Computed values

According to r2SCAN+D3(BJ), GaBNP (space group C2/m) has a conventional cell volume of 219.3 Å³ and a number of formula units Z of 4.
At the DFT (r2SCAN) level, CsI2 (space group C2/m) shows a conventional cell volume (Z = 4) of 668.8 Å³ and a volume per atom of 55.74 Å³.
According to SevenNet-l3i5 (machine-learned potential), Th3B2C3 (space group P2/m) has a conventional cell volume of 129.4 Å³ and a number of atoms in the cell of 8.
At the DFT (r2SCAN) level, BaAgSn6 (space group P4/mmm) shows a conventional cell volume (Z = 1) of 243.9 Å³.
According to DFT (r2SCAN), hexagonal zirconium monoxide (space group P-62m) has a conventional cell volume (6 atoms) of 77.10 Å³.
According to DFT (r2SCAN), NiAu2 (space group Cmcm) has a conventional cell volume (Z = 4) of 182.8 Å³.
At the DFT (r2SCAN) level, Mo2Ni8Pd (space group C2/m) shows a conventional cell volume of 259.8 Å³ and a number of formula units Z of 2.
According to HSE06+D3, Zn(N3)2 (space group P21/c) has a conventional cell volume of 388.4 Å³, a number of atoms in the cell of 28 and a volume per atom of 13.87 Å³.
According to DFT (r2SCAN), TiWCP (space group R3m) has a conventional cell volume (hexagonal axes) of 152.8 Å³, a number of atoms in the cell of 12 and a volume per atom of 12.73 Å³.
According to BEEF-vdW, Pb4CdTe5 (space group I4/m) has a conventional cell volume (Z = 2) of 704.2 Å³.
At the DFT (r2SCAN) level, CaCu3O4 (space group Pm-3n) shows a conventional cell volume of 170.4 Å³ and a number of atoms in the cell of 16.
According to PET-OMAD-S (machine-learned potential), fcc iridium has a conventional cell volume of 56.14 Å³ and a number of atoms in the cell of 4.
According to DFT (r2SCAN), Sr2CaH6 (space group P21/c) has a conventional cell volume of 496.4 Å³ and a number of formula units Z of 4.
At the DFT (PBEsol) level, In2Ga2AsN3 (space group Fmm2) shows a conventional cell volume (32 atoms) of 504.1 Å³.
At the r2SCAN+rVV10 level, Zr8C4N3 (space group P4332) shows a conventional cell volume of 807.6 Å³, a number of atoms in the cell of 60 and a volume per atom of 13.46 Å³.
According to DFT (r2SCAN), WMnIrRh (space group I-4m2) (remark: not the ground state) has a conventional cell volume of 114.3 Å³ and a number of formula units Z of 2.
According to DFT (LDA), InGaAl2Sb4 (space group Pm) has a conventional cell volume of 236.0 Å³ and a number of atoms in the cell of 8.
According to DFT (PBEsol), nickel digermanide (space group Pnnm) has a conventional cell volume of 90.54 Å³, a number of atoms in the cell of 6 and a volume per atom of 15.09 Å³.
According to DFT (r2SCAN), GaSnO3 (space group P-31m) has a conventional cell volume of 146.9 Å³ and a number of formula units Z of 2.
At the r2SCAN+rVV10 level, Ti5Ge (space group P-62m) shows a conventional cell volume (Z = 1) of 98.16 Å³ and a volume per atom of 16.36 Å³.
At the BEEF-vdW level, Ru2Si (space group Pnma) shows a conventional cell volume (12 atoms) of 160.0 Å³.
At the BEEF-vdW level, Ti4AsPS4 (space group P2/m) shows a conventional cell volume (10 atoms) of 192.5 Å³.
According to DFT (PBE), InGaAl2N4 (space group Pm) has a conventional cell volume (8 atoms) of 97.20 Å³.
At the PET-OMAD-S (machine-learned potential) level, Mg5CdZn4Sn2 (space group I4/mmm) shows a conventional cell volume of 461.1 Å³ and a number of formula units Z of 2.